Calculated properties

LaIrCuGa2 in P4/nmm by DFT-r2SCAN -> interband ε2 (3 eV) 9.4, interband ε2 (5 eV) 8.4
YSc2Al2N5 in C2/m, +1% biaxial strain in the (001) plane by DFT-r2SCAN -> volume 11.1 Å³ per atom
Ca2ScTaO6 in P21/c by DFT-r2SCAN -> strongest Raman line 454 cm-1, strongest Raman line percent of area 16, strongest Raman line efficiency 49 ×10⁻⁹ per cm per sr, total Raman efficiency 310 ×10⁻⁹ per cm per sr, mean electronic permittivity 4.30
CaRh2Zn3 in P6/mmm by DFT-r2SCAN -> field gradient Vzz (Rh) -7.59 ×10²¹ V/m², field gradient's asymmetry (Rh) 0.01
Sr4Ca3HgCo4P8O32 in P1 by r2SCAN+U -> density 4.22 g/cm³, energy above competing phases 17 meV/atom
Fe2KRbI8 in C2/m by r2SCAN+U+rVV10 -> mean spins with what they induce (Fe) 5 μB
CuGdBaSe2S in Cmcm by r2SCAN+rVV10 -> mean Bader basin volume (Ba) 26.1 Å³, mean Bader basin volume (Gd) 16.6 Å³, mean Bader basin volume (Cu) 14.2 Å³, mean Bader basin volume (Se) 32.4 Å³, mean Bader basin volume (S) 26.1 Å³
PbSnMo6 in Pm-3 by DFT-PBEsol -> density of states within about 0.2 eV of the Fermi level 0.595 states/eV per atom
HfNb2WP4 in Pmm2 by DFT-PBEsol -> lowest optical phonon at the zone centre (negative if imaginary) 77.70 cm⁻¹
ZrKRbF6 in P-31c by DFT-r2SCAN -> field gradient Vzz (Rb) 2.98 ×10²¹ V/m², field gradient's asymmetry (Rb) 0.00, quadrupole coupling size (Rb) 9.61 MHz, highest NQR line (Rb) 4.81 MHz, field gradient Vzz (K) 1.78 ×10²¹ V/m², field gradient's asymmetry (K) 0.00
strontium hexaaluminate (SrAl12O19), (10-12) slab, terminated by half a layer of Al over AlO by DFT-r2SCAN -> work function 4.97 eV
VOHF in P212121 by DFT-HSE06 -> calculated least direct gap 3.51 eV
TiTa4Fe5 in P4/mmm, -1.2% biaxial strain in the (001) plane by DFT-PBEsol -> calculated band gap 0.00 eV
PdIrLa2P2 in P-6m2 by DFT-r2SCAN -> states at the Fermi level per eV per atom of its element (La 5d) 0.25, states at the Fermi level per eV per atom of its element (La 4f) 0.057, states at the Fermi level per eV per atom of its element (Ir 5d) 0.57, states at the Fermi level per eV per atom of its element (Pd 4d) 0.18, states at the Fermi level per eV per atom of its element (P 3p) 0.29
V2Si2O7 in P-1 by r2SCAN+U -> mean spins with what they induce (V) 2 μB
strontium peroxide (SrO2) in Cmcm, uniaxial ε_[001] = +2.25%, ε⊥ = 0 by r2SCAN+D3(BJ) -> lowest optical phonon at the zone centre (negative if imaginary) 84.23 cm⁻¹, mean electronic relative permittivity 2.672, long-wavelength refractive index (mean over directions) 1.635
C8H10FNO4 in C2 by r2SCAN+rVV10 -> energy above hull 206 meV/atom, cohesive energy 4.78 eV/atom, density 1.66 g/cm³
Hg2Cd3SeTe4 in I-4m2 by SG4 (remark: without LO-TO splitting) -> top optical phonon 157 cm⁻¹
AuNiMn in Cmcm by DFT-r2SCAN -> plasma frequency 4.07 eV, rms Fermi velocity 4.87 ×10⁵ m/s, resistivity times mean free path 15.0 ×10⁻¹⁶ Ω m², lowest plasma frequency 3.75 eV, highest plasma frequency 4.37 eV, resistivity times mean free path along best axis 13.4 ×10⁻¹⁶ Ω m²
Mn2CuTl3Cl9 in C2/m by r2SCAN+U shifted to the HSE06 gap -> calculated onset above band gap 0.00 eV, onset of direct absorption at 10 per μm 2.09 eV, direct absorption at 589 nm 12 per μm, efficiency of an ideal solar cell 0.5 μm thick by direct absorption 31.4 %
PtBaAs2 in Cm by r2SCAN+rVV10 -> states at Fermi level with spin-orbit coupling 0.11 per eV per atom
K3Ag3As2 in R-3m, at 300 K by r2SCAN+rVV10 -> lattice thermal conductivity (a) 1.0 W/(m K), lattice thermal conductivity (b) 1.0 W/(m K), lattice thermal conductivity (c) 0.80 W/(m K)
VAu2BaSe4 in I222 by r2SCAN+rVV10 -> energy of formation -0.87 eV per atom
NdLa2Rb3S6 in C2/m by r2SCAN+rVV10 -> mean Bader charge (Rb) 0.80 e, mean Bader charge (La) 1.92 e, mean Bader charge (Nd) 1.97 e, mean Bader charge (S) -1.37 e
Bi2ZnBa2 in Ibam, hole trapped by its own lattice distortion by r2SCAN+rVV10 (remark: no self-trapped carrier was found) -> trapping energy 0.00 eV
CoFe14V in Cmmm by DFT-r2SCAN -> field gradient Vzz (V) 1.09 ×10²¹ V/m², field gradient's asymmetry (V) 0.71, quadrupole coupling size (V) 1.36 MHz, highest NQR line (V) 0.277 MHz, field gradient Vzz (Co) 1.64 ×10²¹ V/m², field gradient's asymmetry (Co) 0.31
Pd7Se4 in P21212 by DFT-r2SCAN -> bulk modulus 120 GPa
Ni2PdRhGe2 in P4mm by BEEF-vdW -> volume 13.8 Å³ per atom
AuTlS in Cmcm, (100) slab by DFT-r2SCAN -> surface ionization energy 4.92 eV
CaGe3Se4 in Pm by DFT-HSE06 -> calculated least direct gap 0.92 eV, calculated band gap with spin-orbit coupling 0.89 eV
CaP2S6 in C2/c, at 300 kelvin by DFT-r2SCAN -> frequency below which heat is carried (50%) 46 cm-1, frequency below which heat is carried (90%) 427 cm-1
magnesium dititanate (MgTi2O5) in Cmc21, negative charge carriers (e⁻) by HSE06+SOC -> highest power factor over relaxation time (300 K) 13 ×10¹⁰ W/(m K² s), highest power factor over relaxation time (600 K) 26 ×10¹⁰ W/(m K² s), highest power factor over relaxation time (900 K) 33 ×10¹⁰ W/(m K² s)